DFT results

| Crystal | Space group | System | Functional | Remark | Result |
|---|---|---|---|---|---|
| rhombohedral MgSn(BO3)2 | R-3, No. 148 | temperature: 300, grain: 20, mass of: Mg, mass: 118.7 | Boltzmann equation in r2SCAN, with Mg's mass set to 118.7 | - | orientation-averaged phonon thermal conductivity at 300 K from the Boltzmann transport equation using r²SCAN and a modified mass for one element 13.13 W/(m·K); lattice thermal conductivity along the most conductive direction at 300 K (BTE, r2SCAN, atomic mass of one element changed) 14.02 W/(m·K); κ_lat along the lowest-conductivity axis (T = 300 K, BTE, r²SCAN, mass of one atomic species changed) 11.34 W/(m·K); ratio of maximum to minimum directional lattice thermal conductivity at 300 K from the Boltzmann transport equation with r2SCAN and an altered atomic mass for one element 1.24; κ_lat (avg., isotopically pure, 300 K, r2SCAN-BTE, mass of one element modified) 14.04 W/(m·K); average phonon linewidth-to-frequency ratio at 300 K from the r2SCAN Boltzmann transport equation with the mass of one element modified 0.81 % |
| GaSi2Sb | I-42d | temperature: 300, mass of: Si, mass: 72.6 | Boltzmann equation in r2SCAN+rVV10, with Si's mass set to 72.6 | - | orientation-averaged phonon thermal conductivity at 300 K from the Boltzmann transport equation using r²SCAN and a modified mass for one element 29.28 W/(m·K); lattice thermal conductivity along the most conductive direction at 300 K (BTE, r2SCAN, atomic mass of one element changed) 29.89 W/(m·K); κ_lat along the lowest-conductivity axis (T = 300 K, BTE, r²SCAN, mass of one atomic species changed) 28.07 W/(m·K); ratio of maximum to minimum directional lattice thermal conductivity at 300 K from the Boltzmann transport equation with r2SCAN and an altered atomic mass for one element 1.06; κ_lat (avg., isotopically pure, 300 K, r2SCAN-BTE, mass of one element modified) 29.97 W/(m·K); average phonon linewidth-to-frequency ratio at 300 K from the r2SCAN Boltzmann transport equation with the mass of one element modified 0.46 % |
| tetragonal Li2EuGeS4 | I-42m, No. 121 | temperature: 300, mass of: Eu, mass: 61.7 | Boltzmann equation in r2SCAN, with Eu's mass set to 61.7 | without scattering by spins | orientation-averaged phonon thermal conductivity at 300 K from the Boltzmann transport equation using r²SCAN and a modified mass for one element 3.72 W/(m·K); lattice thermal conductivity along the most conductive direction at 300 K (BTE, r2SCAN, atomic mass of one element changed) 4.02 W/(m·K); κ_lat along the lowest-conductivity axis (T = 300 K, BTE, r²SCAN, mass of one atomic species changed) 3.12 W/(m·K); ratio of maximum to minimum directional lattice thermal conductivity at 300 K from the Boltzmann transport equation with r2SCAN and an altered atomic mass for one element 1.29; κ_lat (avg., isotopically pure, 300 K, r2SCAN-BTE, mass of one element modified) 3.78 W/(m·K); κ_ph,a (300 K, r2SCAN BTE, modified mass for one atomic species) 4.02 W/(m·K) |